Calculated properties

Crystal, Space group, Case, Theory, Result
ZrZn, "Pm-3m, #221", holes, HSE06 + spin-orbit coupling, peak relaxation-time-normalized power factor at room temperature 16 ×10¹⁰ W/(m K² s); peak relaxation-time-normalized power factor at 600 K 41 ×10¹⁰ W/(m K² s); peak relaxation-time-normalized power factor at 900 K 46 ×10¹⁰ W/(m K² s)
gamma-CoV2O6, P-1, -, r²SCAN+U, ΔEf -2.12 eV atom⁻¹